Computed values

Calculations on calcium scandium telluride (CaScTe2) (R-3m) with r²SCAN+rVV10 yield a nearest neighbours (Sc–Te) of 2.97 Å and a nearest neighbours (Ca–Te) of 3.11 Å.

With r²SCAN, we obtain for the Sr-Pd-Ag compound SrPd4Ag2 (I4/mmm) a nearest neighbours (Ag–Ag) of 2.68 Å, a nearest neighbours (Pd–Pd) of 2.72 Å and a nearest neighbours (Sr–Pd) of 2.96 Å.

Calculations on C7H4EuO5P (Pna21) with r²SCAN+rVV10 yield a nearest neighbours (H–C) of 1.08 Å, a nearest neighbours (C–O) of 1.26 Å, a nearest neighbours (C–C) of 1.38 Å, a nearest neighbours (P–O) of 1.51 Å and a nearest neighbours (Eu–O) of 2.29 Å.

Calculations on the Cu-Au-Sn compound CuAu2Sn4 (C2/m) with r²SCAN yield a nearest neighbours (Cu–Au) of 2.68 Å and a nearest neighbours (Cu–Sn) of 2.71 Å.